Compound & Space group & Method & Result \\
\hline
CaZn2Ti2O7 & Imm2 & DFT-r2SCAN & electron Frohlich coupling 5.32; mean longitudinal polar phonon 78 meV \\
copper(I) thiocyanate (CuSCN) & P6$_3$mc, #186 & DFT-r2SCAN & electron Frohlich coupling 1.07; electron polaron binding 19 meV; electron polaron mass 0.94 m_e; hole Frohlich coupling 0.935; hole polaron binding 17 meV; hole polaron mass 1.2 m_e \\
TlSb$_4$F$_{13}$ & I$\bar{4}$, #82 & DFT-r2SCAN & electron Frohlich coupling 9.01; hole Frohlich coupling 19.5; mean longitudinal polar phonon 28 meV \\
thallium oxide (Tl$_4$O$_3$) & P2$_1$/m, #11 & r2SCAN+rVV10 and r2SCAN & electron Frohlich coupling 1.05; electron polaron binding 33 meV; electron polaron mass 0.33 m_e; hole Frohlich coupling 1.70; hole polaron binding 54 meV; hole polaron mass 0.98 m_e \\
SrGaSbO & P63mc & DFT-r2SCAN & electron Frohlich coupling 0.783; electron polaron binding 26 meV; electron polaron mass 0.33 m_e; hole Frohlich coupling 0.778; hole polaron binding 26 meV \\
ZrO2 & Pnma & DFT-r2SCAN & electron Frohlich coupling 2.14; electron polaron binding 178 meV; electron polaron mass 1.7 m_e; hole Frohlich coupling 2.85; hole polaron binding 243 meV; hole polaron mass 4.0 m_e \\
Sc$_2$(HPO$_3$)$_3$ & P6$_3$/m, #176 & DFT-r2SCAN & electron Frohlich coupling 4.54; electron polaron binding 377 meV; mean longitudinal polar phonon 78 meV \\
Ag2ZnSiTe4 & I-42m & r2SCAN+rVV10 and r2SCAN & electron Frohlich coupling 0.145; electron polaron binding 3.2 meV; electron polaron mass 0.095 m_e; hole Frohlich coupling 0.307; hole polaron binding 6.9 meV; hole polaron mass 0.45 m_e \\
NaPt2Se3 & P63mc & DFT-r2SCAN & electron Frohlich coupling 0.525; electron polaron binding 8.9 meV; electron polaron mass 0.49 m_e; hole Frohlich coupling 1.09; hole polaron binding 19 meV; hole polaron mass 2.0 m_e \\
calcium tin fluoride (CaSn$_2$F$_6$) & P$\bar{1}$, #2 & r2SCAN+rVV10 and r2SCAN & electron Frohlich coupling 5.02; electron polaron binding 232 meV; hole Frohlich coupling 6.26; mean longitudinal polar phonon 43 meV \\
K$_3$WO(SH)S$_3$ & Pmn2$_1$, #31 & r2SCAN+rVV10 and r2SCAN & electron Frohlich coupling 4.91; electron polaron binding 132 meV; mean longitudinal polar phonon 25 meV \\
AuRhO2 & P63/mmc & DFT-r2SCAN & electron Frohlich coupling 0.100; electron polaron binding 6.8 meV; electron polaron mass 0.56 m_e; mean longitudinal polar phonon 68 meV \\
strontium yttrium telluride (SrY$_2$Te$_4$) & P2/m, #10 & r2SCAN+rVV10 and r2SCAN & electron Frohlich coupling 1.23; electron polaron binding 28 meV; electron polaron mass 0.51 m_e; hole Frohlich coupling 1.23; hole polaron binding 27 meV; hole polaron mass 0.50 m_e \\
Mg2HgZnSe4 & I-42m & r2SCAN+rVV10 and r2SCAN & electron Frohlich coupling 0.687; electron polaron binding 16 meV; electron polaron mass 0.17 m_e; hole Frohlich coupling 1.51; hole polaron binding 36 meV; mean longitudinal polar phonon 23 meV \\
NaNd$_3$GeS$_7$ & P6$_3$, #173 & DFT-r2SCAN & electron Frohlich coupling 1.72; electron polaron binding 57 meV; electron polaron mass 1.2 m_e; hole Frohlich coupling 2.31; hole polaron binding 77 meV; hole polaron mass 2.5 m_e \\
calcium selenate (CaSeO$_4$) & Cmce, #64 & DFT-r2SCAN & electron Frohlich coupling 2.65; electron polaron binding 151 meV; electron polaron mass 0.98 m_e; hole Frohlich coupling 6.65; mean longitudinal polar phonon 55 meV \\
beta-calcium nitride & - & DFT-r2SCAN & electron Frohlich coupling 0.835; electron polaron binding 52 meV; electron polaron mass 0.34 m_e; hole Frohlich coupling 2.53; hole polaron binding 159 meV; hole polaron mass 4.8 m_e \\
lithium orthotantalate (Li$_3$TaO$_4$) & C2/m, #12 & DFT-r2SCAN & electron Frohlich coupling 3.79; electron polaron binding 306 meV; hole Frohlich coupling 4.28; hole polaron binding 344 meV; mean longitudinal polar phonon 76 meV \\
SbO$_2$F & Cc, #9 & DFT-r2SCAN & electron Frohlich coupling 2.12; electron polaron binding 124 meV; electron polaron mass 0.72 m_e; hole Frohlich coupling 6.46; mean longitudinal polar phonon 57 meV \\
kotoite (magnesium orthoborate) & - & DFT-r2SCAN & electron Frohlich coupling 1.94; electron polaron binding 174 meV; electron polaron mass 0.66 m_e; hole Frohlich coupling 6.46; mean longitudinal polar phonon 87 meV \\
Ag$_2$MgGeS$_4$ & I$\bar{4}$, #82 & DFT-r2SCAN & electron Frohlich coupling 0.502; electron polaron binding 18 meV; electron polaron mass 0.25 m_e; mean longitudinal polar phonon 37 meV \\
Sn$_3$GeS$_4$ & Pm, #6 & r2SCAN+rVV10 and r2SCAN & electron Frohlich coupling 0.518; electron polaron binding 17 meV; electron polaron mass 0.34 m_e; hole Frohlich coupling 0.641; hole polaron binding 21 meV; hole polaron mass 0.50 m_e \\
chalcopyrite beryllium silicon nitride & - & DFT-r2SCAN & electron Frohlich coupling 0.705; electron polaron binding 91 meV; electron polaron mass 0.41 m_e; hole Frohlich coupling 1.62; hole polaron binding 211 meV; hole polaron mass 1.9 m_e \\
calcium magnesium aluminum nitride (CaMg$_2$Al$_2$N$_4$) & Cm, #8 & DFT-r2SCAN & electron Frohlich coupling 1.26; electron polaron binding 79 meV; electron polaron mass 0.41 m_e; hole Frohlich coupling 2.48; hole polaron binding 158 meV; hole polaron mass 2.0 m_e \\